Simulation summary

We ran PBEsol+DMFT at 600 K, paramagnetic on hollandite-type KRu4O8 and found that its m*/m_DFT from DMFT is 1.8, its linear specific-heat coefficient γ (DMFT, per f.u.) is 40.6 mJ/(mol K²), its largest single-axis instantaneous local moment from dynamical mean-field theory is 1.65 μB, its largest long-lived local moment along one axis in paramagnetic DMFT is 0.7 μB and its E_g (DMFT, paramagnetic) is 0.0 eV. When 4H-BaRhO3 (space group P63/mmc) is calculated with PBEsol+DMFT at 600 K, paramagnetic, the m*/m_DFT from DMFT is 1.5, the linear specific-heat coefficient γ (DMFT, per f.u.) is 22.3 mJ/(mol K²), the largest single-axis instantaneous local moment from dynamical mean-field theory is 1.38 μB, the largest long-lived local moment along one axis in paramagnetic DMFT is 0.4 μB and the E_g (DMFT, paramagnetic) is 0.0 eV. When trigonal Ti3PO2 (space group P-3m1) is calculated with PBEsol+DMFT at 600 K, paramagnetic, the m*/m_DFT from DMFT is 1.4, the linear specific-heat coefficient γ (DMFT, per f.u.) is 15.5 mJ/(mol K²), the largest single-axis instantaneous local moment from dynamical mean-field theory is 1.63 μB, the largest long-lived local moment along one axis in paramagnetic DMFT is 0.5 μB and the E_g (DMFT, paramagnetic) is 0.0 eV. We ran PBEsol+DMFT at 600 K, paramagnetic on orthorhombic CoSeI (space group Pmmn) and found that its m*/m_DFT from DMFT is 1.4, its linear specific-heat coefficient γ (DMFT, per f.u.) is 3.5 mJ/(mol K²), its largest single-axis instantaneous local moment from dynamical mean-field theory is 1.36 μB, its largest long-lived local moment along one axis in paramagnetic DMFT is 0.2 μB and its E_g (DMFT, paramagnetic) is 0.0 eV. When Ba2MoO4 (space group I4/mmm) is calculated with PBEsol+DMFT at 600 K, paramagnetic, the m*/m_DFT from DMFT is 2.4, the linear specific-heat coefficient γ (DMFT, per f.u.) is 18.2 mJ/(mol K²), the largest single-axis instantaneous local moment from dynamical mean-field theory is 1.95 μB, the largest long-lived local moment along one axis in paramagnetic DMFT is 1.1 μB and the E_g (DMFT, paramagnetic) is 0.0 eV.